Formula & Space group & Case & Theory & Remark & Computed band gap [eV] & experimental value \\
\hline
LaTlSTe & R3m, rhombohedral & - & DFT-HSE06 & - & 2.17 & - \\
TmAlCO & P6$_3$mc, hexagonal & - & DFT-HSE06 & 4f levels left out & 2.30 & - \\
Ba2CdBiAs & Cmc21 & - & DFT (LDA) & - & 0.00 & - \\
NaAgGaAlO$_4$ & C2, monoclinic & - & DFT-HSE06 & - & 2.77 & - \\
γ-tellurium(IV) oxide & P2$_1$2$_1$2$_1$, orthorhombic & - & DFT-HSE06 & - & 4.25 & TeO2 (α, P41212): optical gap = 3.75 eV \\
La$_4$NiHfTiN$_7$ & P4$_2$mc, tetragonal & - & DFT-PBEsol & - & 0.00 & - \\
CuAu-type copper indium disulfide & - & - & DFT-r2SCAN & - & 0.32 & CuInS2 (chalcopyrite, I-42d): band gap = 1.55 eV (direct) \\
MgSi(BO$_3$)F$_3$ & R3, rhombohedral & - & r2SCAN+rVV10 & - & 7.70 & - \\
NiAl$_2$Ru$_2$ & P4/m, tetragonal & - & MS-PBEl & - & 0.00 & - \\
Be5Te4S & C2 & - & r2SCAN+rVV10 & - & 2.22 & - \\
cementite-type trinickel carbide & - & - & DFT-r2SCAN & - & 0.00 & - \\
Cs$_3$Pb$_2$I$_2$Br$_5$ & I4/mmm, tetragonal & - & DFT-HSE06 & - & 2.52 & - \\
Mg6SnO8 & Fm-3m & - & DFT-HSE06 & - & 5.57 & - \\
Bi$_3$Te$_4$ & R$\bar{3}$m, rhombohedral & - & HSE06+D3(BJ) & - & 0.00 & - \\
ordered ZnGa$_{0.5}$In$_{0.5}$ & Pmma, orthorhombic & - & MS-PBEl & - & 0.00 & - \\
Ni$_3$Zn & I4/mmm, tetragonal & - & DFT-r2SCAN & - & 0.00 & - \\
Sr$_8$Au$_2$In & C2/m, monoclinic & - & DFT-r2SCAN & - & 0.00 & - \\
BeBr$_2$ (beryllium dibromide) & Ibam, orthorhombic & - & rev-vdW-DF2 & - & 5.09 & - \\
IrPt5Ni3 & P31m & - & DFT (LDA) & - & 0.00 & - \\
BiKO₁₂P₄ & #4 & - & DFT-HSE06 & - & 6.63 & - \\
C$_{15}$H$_{13}$FO$_2$ & P$\bar{1}$, triclinic & - & DFT-HSE06 & - & 4.20 & - \\
Au$_6$AlGe & I4/mmm, tetragonal & - & DFT-r2SCAN & - & 0.00 & - \\
MgCuPI & Pmm2, orthorhombic & - & DFT (LDA) & - & 0.00 & - \\
Cd$_2$BiSbO$_6$ & R$\bar{3}$, rhombohedral & fixed Zn$_2$BiSbO$_6$ cell & DFT-HSE06 & - & 3.19 & - \\